First-principles data

formula; symmetry; functional; wavelength (dip in reflectance) [nm]; reflectance (dip in reflectance) [%]
SnRh6W; P4/mmm, No. 123; DFT-r2SCAN; 410; 64
PdZrMg2; F-43m, No. 216; DFT-r2SCAN; 700; 50
ZnNi2Sc2; Immm, No. 71; DFT-r2SCAN; 450; 49
Au2CaGe2; I4/mmm, No. 139; DFT-r2SCAN; 640; 40
HfNbAu; P4/nmm; DFT-r2SCAN; 600; 48
Sc6As2Te3S; C2/m, No. 12; DFT-r2SCAN; 490; 29
Pd3AgTe6; R3, No. 146; r2SCAN+rVV10; 740; 63
CoLa2CaSr; P4/mmm, No. 123; DFT-r2SCAN; 410; 51
Ga2Ir2Ba2B; C2/m, No. 12; DFT-r2SCAN; 740; 38
Ru5Hf4Sc; P4/mmm, No. 123; DFT-r2SCAN; 470; 44
LaPd7; Fm-3m; DFT-r2SCAN; 440; 40
Ga2Nd; P6/mmm, No. 191; DFT-r2SCAN; 650; 36